{"formula": "TiAuAl", "sg": "P63/mmc", "case": "(11-20) surface, 6.6 Å film", "xc": "PBEsol+DMFT", "Sommerfeld coefficient γ [mJ/(mol K²)]": 9.366}
{"formula": "Zr-Pt-Cu compound ZrPt₆Cu₅", "sg": "Cmmm, orthorhombic", "xc": "DFT (r2SCAN)", "energy above the convex hull [meV/atom]": 37, "atomization energy per atom [eV atom⁻¹]": 5.39, "electronic DOS g(EF) [per eV per atom]": 0.36, "bare electronic specific heat coefficient γ [mJ/(mol K²)]": 10.1, "ρ [g/cm3]": 15.38, "formation energy E_f calculated with spin–orbit coupling (SOC) [eV atom⁻¹]": -0.427}
{"formula": "magnesium nickel tin oxide MgNiSnO₄", "sg": "Imma, orthorhombic", "xc": "r2SCAN+U", "constant-volume heat capacity (Cv, 50 K) [J/(mol K)]": 12.6, "constant-volume heat capacity (Cv, 100 K) [J/(mol K)]": 43.4, "constant-volume heat capacity (Cv, 200 K) [J/(mol K)]": 100.8, "constant-volume heat capacity (Cv, 298 K) [J/(mol K)]": 131.6, "constant-volume heat capacity (Cv, 600 K) [J/(mol K)]": 161.7, "constant-volume heat capacity (Cv, 1000 K) [J/(mol K)]": 170.1}
{"formula": "calcium rhodium germanide Ca₂Rh₅Ge₄", "sg": "Fmmm, orthorhombic", "xc": "DFT (r2SCAN)", "energy above the convex hull [meV/atom]": 64, "atomization energy per atom [eV atom⁻¹]": 5.01, "electronic DOS g(EF) [per eV per atom]": 0.45, "bare electronic specific heat coefficient γ [mJ/(mol K²)]": 11.7, "ρ [g/cm3]": 7.38}
{"formula": "Ti₂ReSSe₅", "sg": "Cm, monoclinic", "xc": "PBEsol+DMFT", "Sommerfeld coefficient γ [mJ/(mol K²)]": 21.492}
{"formula": "MgAl₂Te₃Se", "sg": "P1, triclinic", "xc": "r2SCAN+rVV10", "constant-volume heat capacity (Cv, 50 K) [J/(mol K)]": 63.0, "constant-volume heat capacity (Cv, 100 K) [J/(mol K)]": 106.4, "constant-volume heat capacity (Cv, 200 K) [J/(mol K)]": 147.7, "constant-volume heat capacity (Cv, 298 K) [J/(mol K)]": 161.0, "constant-volume heat capacity (Cv, 600 K) [J/(mol K)]": 170.8, "constant-volume heat capacity (Cv, 1000 K) [J/(mol K)]": 173.6}
{"formula": "Fe4InAl3", "sg": "Pmmm", "xc": "PBEsol+DMFT", "Sommerfeld coefficient γ [mJ/(mol K²)]": 54.224}
{"formula": "Ti-Ag-Ga compound TiAgGa", "sg": "P6₃/mmc, hexagonal", "case": "+1.5% biaxial strain in the (0001) plane, other dimensions held", "xc": "PBEsol+DMFT", "Sommerfeld coefficient γ [mJ/(mol K²)]": 10.563}